Calculated properties

## Re3BeAlSi4 [Cm]
HSE06 results
net magnetic moment: 0.00 μB per formula unit